1. monoclinic C₁₂H₁₈N₂O₄ (P2₁, no. 4): r²SCAN+rVV10 mean electron effective mass 26.00 electron masses
2. monoclinic PbBeSi₂O₆ (C2/c, no. 15): r2SCAN mean electron effective mass 1.30 electron masses
3. Ba3ZnON2 (P4/mmm): r2SCAN mean electron effective mass 0.60 electron masses
4. monoclinic gallium orthotantalate (C2/m, no. 12): SCAN (remark: doubtful) mean electron effective mass 1.51 electron masses
5. tetragonal Cs₂SrCaBi₂ intermetallic (P-4m2, no. 115): r²SCAN+rVV10 mean electron effective mass 0.20 electron masses
6. post-perovskite MgGeO3 (Cmcm): TASK mean electron effective mass 0.36 electron masses
7. tetragonal Cd₅OTe₄ (I-4m2, no. 119), at 1 GPa: PBEsol mean electron effective mass 0.05 electron masses
8. RbLiWO4 (I-4): r2SCAN mean electron effective mass 0.68 electron masses
9. orthorhombic disodium dimolybdate (Cmce, no. 64): r2SCAN mean electron effective mass 2.30 electron masses
10. tetragonal Ba₂HFI₂ (P-4m2, no. 115), 1 + 1 superlattice: r2SCAN mean electron effective mass 0.53 electron masses
11. tetragonal americium rhenium oxide (Am₂ReO₅) (I4/m, no. 87): r2SCAN mean electron effective mass 1.40 electron masses
12. rhombohedral barium gold nitride (Ba₂AuN) (R3m, no. 160): PBEsol (remark: doubtful) mean electron effective mass 0.23 electron masses